Simulation summary

BaFe2O4 (Cmc2_1) | r²SCAN+U | direction-averaged coefficient of linear thermal expansion (CLTE) at 300 K: 9.4 ppm/°C | mean coefficient of linear thermal expansion from 300 to 1000 K: 10.5 ppm/°C | coefficient of thermal expansion at 300 K in the full quasiharmonic approximation: 9.8 ppm/°C | average Gruneisen parameter at 300 K: 0.94 | thermal pressure coefficient at 300 K: 2.0 MPa/K | zero-point lattice expansion ΔV/V: 0.61 % of volume
YAl7N8 (Cm) | DFT (r2SCAN) | direction-averaged coefficient of linear thermal expansion (CLTE) at 300 K: 3.4 ppm/°C | mean coefficient of linear thermal expansion from 300 to 1000 K: 5.2 ppm/°C | coefficient of thermal expansion at 300 K in the full quasiharmonic approximation: 3.5 ppm/°C | average Gruneisen parameter at 300 K: 0.81 | thermal pressure coefficient at 300 K: 1.9 MPa/K | zero-point lattice expansion ΔV/V: 0.78 % of volume
PtIn6Ge2O9 (Fm-3m) | DFT (r2SCAN) | direction-averaged coefficient of linear thermal expansion (CLTE) at 300 K: 9.5 ppm/°C | mean coefficient of linear thermal expansion from 300 to 1000 K: 10.6 ppm/°C | coefficient of thermal expansion at 300 K in the full quasiharmonic approximation: 10.0 ppm/°C | average Gruneisen parameter at 300 K: 1.65 | thermal pressure coefficient at 300 K: 3.9 MPa/K | zero-point lattice expansion ΔV/V: 0.62 % of volume
perovskite CaSnO3 | DFT (r2SCAN) | direction-averaged coefficient of linear thermal expansion (CLTE) at 300 K: 8.0 ppm/°C | mean coefficient of linear thermal expansion from 300 to 1000 K: 9.5 ppm/°C | coefficient of thermal expansion at 300 K in the full quasiharmonic approximation: 8.3 ppm/°C | average Gruneisen parameter at 300 K: 1.47 | thermal pressure coefficient at 300 K: 3.9 MPa/K | zero-point lattice expansion ΔV/V: 0.75 % of volume
ScTe (P6_3/mmc) | DFT (r2SCAN) | direction-averaged coefficient of linear thermal expansion (CLTE) at 300 K: 14.1 ppm/°C | mean coefficient of linear thermal expansion from 300 to 1000 K: 14.8 ppm/°C | coefficient of thermal expansion at 300 K in the full quasiharmonic approximation: 15.2 ppm/°C | electronic thermal expansion coefficient α_el: 0.2 ppm/°C | average Gruneisen parameter at 300 K: 1.76 | thermal pressure coefficient at 300 K: 2.8 MPa/K